Computed values

1. CuInSnS4 in Imma, 600 K: r2SCAN meta-GGA upper cut-off frequency enclosing 50% of the integrated spectral thermal conductivity κ(ω) for 100 nm grains 47 cm⁻¹, upper cut-off frequency enclosing 90% of the integrated spectral thermal conductivity κ(ω) for 100 nm grains 134 cm⁻¹